Task: estimate the AFQMC on cohesion (against r2SCAN) result for cubic F6KScTl2 in No. 225.
Answer: change in cohesive energy on going from DFT to auxiliary-field QMC 0.02 eV per atom

Q: What does r2SCAN meta-GGA give for the (101) facet of orthorhombic Er2GaS in No. 63?
A: The non-dissociative CH4 adsorption energy with the r2SCAN functional is -0.19 eV.

Task: estimate the r2SCAN meta-GGA result for V3CP in Cmcm.
Answer: EFG V_zz (C) -0.94 ×10²¹ V/m², carbon electric field gradient (EFG) asymmetry parameter 0.24, EFG V_zz (P) -1.58 ×10²¹ V/m² and phosphorus electric field gradient (EFG) asymmetry parameter 0.24

Q: What does r2SCAN shifted to the HSE06 gap+SOC give for monoclinic AsBiF8 in No. 11?
A: The refractive index at 589 nm at 21° to the c axis is 1.60, the index of refraction at 589 nm along a principal axis tilted 40° from a is 1.61 and the index of refraction for b-polarized light (589 nm) is 1.64.

Task: estimate the r2SCAN+rVV10 result for tetragonal Cl5CsEu2 in No. 140.
Answer: density of states effective mass for electrons 0.83 m0, effective density of states in the conduction band at room temperature 1.9e+19 per cm³, energy difference from the first conduction band to the next with the same spin 0.58 eV, exchange splitting between the conduction band minima of the two spin channels 0.67 eV, hole DOS mass m_dh 49 m0 and N_v at room temperature 8.6e+21 per cm³

Q: What does r2SCAN with HSE06 band edges give for substitutional sulfur on the oxygen site (S(O)) in triclinic Ag2Mo2O7 in No. 2 (site 2i at 0.14 0.75 0.84) (remark: further charges may be stable)?
A: The (1+/0) defect level above the top of the valence band is 0.85 eV and the (1+/0) defect level below the bottom of the conduction band is 2.23 eV.

Task: estimate the r2SCAN meta-GGA result for Sr2Au3In in Fmmm.
Answer: total DOS at the Fermi energy calculated with SOC 0.56 per eV per atom

Q: What does r2SCAN+rVV10 give for rhombohedral NpPu3Rb3Te8 in No. 166?
A: The formation energy relative to the convex hull is 37 meV per atom, the cohesion energy is 3.94 eV per atom and the crystal density is 6.13 g/cm³.

Q: What does BEEF-vdW give for B8 AlAs (+2% uniaxial strain along [0001])?
A: The mean density of states in a window of roughly ±0.2 eV centred on E_F is 0.236 states/eV per atom, the ⟨v_F⟩ is 6.032 10⁵ m/s and the uniaxial normal stress (compression negative) is 1.799 GPa.

Task: estimate the r2SCAN meta-GGA result for monoclinic KO2 in No. 14.
Answer: bulk modulus 26.8 GPa

Q: What does HSE06+SOC give for electrons in BiInO3 in Pna21?
A: The (S²σ/τ)_max at room temperature is 13 ×10¹⁰ W/(m K² s), the (S²σ/τ)_max at T = 600 K is 23 ×10¹⁰ W/(m K² s) and the (S²σ/τ)_max at T = 900 K is 27 ×10¹⁰ W/(m K² s).

Task: estimate the r2SCAN meta-GGA result for tetragonal AgAlZr2 in No. 123.
Answer: lowest optical phonon frequency at Γ (imaginary shown as negative) 110.7 cm⁻¹

Task: estimate the r2SCAN with HSE06 band edges result for substitutional iron on the silicon site (Fe(Si)) in orthorhombic BaO3Si in No. 19.
Answer: (2+/1+) defect level below the bottom of the conduction band 5.88 eV, (1+/0) defect level above the top of the valence band 1.37 eV, (1+/0) defect level below the bottom of the conduction band 5.01 eV, (0/1-) defect level above the top of the valence band 2.65 eV and (0/1-) defect level below the bottom of the conduction band 3.72 eV

Task: estimate the r2SCAN+SOC result for Fe5Se4 in I4/m.
Answer: selenium orbital moment m_orb for S ∥ c 0.000 μ_B and m_orb(Se) for M ∥ a -0.004 μ_B

Task: estimate the HSE06+SOC result for p-type carriers in claudetite II (As2O3) in No. 14.
Answer: absolute Seebeck coefficient S(T = 300 K) at doping level N = 1e+18 cm⁻³ 549 μV/K, absolute Seebeck coefficient S(T = 300 K) at doping level N = 1e+19 cm⁻³ 352 μV/K, absolute Seebeck coefficient S(T = 300 K) at doping level N = 1e+20 cm⁻³ 168 μV/K and absolute Seebeck coefficient S(T = 300 K) at doping level N = 1e+21 cm⁻³ 46 μV/K

Task: estimate the r2SCAN+rVV10 result for BaSr2SnN in P4/mmm.
Answer: ε′(633 nm) 7.4 and imaginary permittivity ε″ at 633 nm 3.2

Task: estimate the DFT (PBEsol) result for the (100) facet of orthorhombic Cd3Mg2STe4 in No. 44 (6.7 Å film).
Answer: surface electron affinity (EA) 3.61 eV

Q: What does HSE06 hybrid DFT give for trigonal F6NaVZn in No. 163?
A: The calculated direct band gap is 3.72 eV.

Task: estimate the r2SCAN+rVV10 result for orthorhombic C9H8N2O7 in No. 43.
Answer: average C Bader charge 0.92 e, average H Bader charge 0.10 e, average O Bader charge -1.08 e and average N Bader charge -0.73 e

Task: estimate the r2SCAN+U result for a neutral cobalt vacancy (V(Co)) in cubic CaCo4Cu3O12 in No. 204 (Co-rich).
Answer: formation enthalpy 5.13 eV

Q: What does r2SCAN meta-GGA give for SrYRh2 in P4/mmm?
A: The ε′(633 nm) is -3.2 and the imaginary permittivity ε″ at 633 nm is 9.8.

Q: What does r2SCAN meta-GGA give for YMgPt2Ga2 in P-3m1?
A: The ΔE_f is -0.98 eV per atom.

Q: What does r2SCAN+rVV10 give for monoclinic Ge2SiTe3Y6 in No. 12?
A: The plasma frequency is 1.79 eV, the root-mean-square Fermi velocity is 5.55 ×10⁵ m/s, the bulk resistivity × electron mean free path is 87.0 ×10⁻¹⁶ Ω m², the smallest intraband plasma frequency is 1.65 eV, the ω_p,max is 1.88 eV and the ρλ product along the best axis is 80.0 ×10⁻¹⁶ Ω m².

Task: estimate the r2SCAN meta-GGA result for hexagonal P2PtZr6 in No. 189 (remark: metallic, and in good metals electrons carry most of the heat).
Answer: K/G 1.93, longitudinal sound velocity 5.55 km/s, shear wave velocity 3.07 km/s, mean sound velocity v_m 3.43 km/s, characteristic Debye temperature Θ 379 K and minimum lattice thermal conductivity κ_min 0.90 W/m-K

Q: What does r2SCAN meta-GGA give for hexagonal Mg3PtY3Zn2 in No. 189?
A: The EFG V_zz (Y) is -2.54 ×10²¹ V/m², the EFG V_zz (Mg) is 0.65 ×10²¹ V/m², the magnesium electric field gradient (EFG) asymmetry parameter is 0.05, the Mg quadrupolar coupling constant C_Q (absolute value) is 3.13 MHz and the max. NQR freq. (Mg) is 0.938 MHz.

Task: estimate the r2SCAN meta-GGA result for LaBiTh2O4 in P4/nmm (temperature: 300).
Answer: lattice thermal conductivity along the most conductive direction at room temperature (BTE, r2SCAN) 7.93 W/m-K, Tr(κ_L)/3 of the isotopically pure material at room temperature (BTE, r2SCAN functional) 6.10 W/m-K, fractional four-phonon contribution to the inverse lifetime of heat-carrying phonons at room temperature from Boltzmann transport theory at the r2SCAN level 5.0 %, Λ_50 at room temperature (phonon BTE, r2SCAN) 22.0 nm, κ_ph,a (300 K, r2SCAN BTE) 7.93 W/m-K and κ_lat,b (300 K, BTE, r2SCAN) 7.93 W/m-K

Task: estimate the DFT-LDA result for a sheet of Sn3S4Se2 in R3 (3 layers).
Answer: energy of cleavage 0.29 J/m^2

Task: estimate the r2SCAN meta-GGA result for orthorhombic CuIr2Si3Sr2 in No. 38.
Answer: ΔE_f -0.53 eV per atom

Task: estimate the r2SCAN+rVV10 shifted to the HSE06 gap result for GaNbO4 in I-4.
Answer: RI (long-wavelength limit) 1.58, clamped-ion dielectric permittivity ε(∞) 2.49, index of refraction at 589 nm 1.60, optical birefringence (λ → ∞) 0.001, birefringence Δn at 589 nm 0.001 and Abbe number 38

Q: What does r2SCAN+rVV10 with dielectric-dependent hybrid r2SCAN band edges give for tetragonal CuInSe2(110) on tetragonal ZnGeAs2(110) (remark: not checked against measurements)?
A: The barrier height for holes going from CuInSe2 to ZnGeAs2 is -0.36 eV and the barrier height for electrons going from ZnGeAs2 to CuInSe2 is -0.56 eV.

Task: estimate the r2SCAN meta-GGA result for hexagonal CuS7SiTb3 in No. 173.
Answer: G 39.6 GPa, Young's modulus 101 GPa, Poisson coefficient 0.28, crystal density 5.44 g/cm³, bulk modulus 75.4 GPa and universal anisotropy index A^U 0.25
As measured, CuS7SiTb3 (P63) has a density of 5.493 g/cm³ (hexagonal, calculated from X-ray cell).

Q: What does HSE06 hybrid DFT give for TiO2(B) in C2/m?
A: The calculated direct band gap is 4.65 eV, the crystal density is 3.75 g/cm³ and the signed distance to the hull of all other phases (positive above) is -159 meV per atom.
As measured, TiO2 (C2/m) has a density of 3.73 g/cm³ (TiO2(B), monoclinic). As measured, TiO2 (anatase, I41/amd) has a smallest direct gap of 3.5 eV.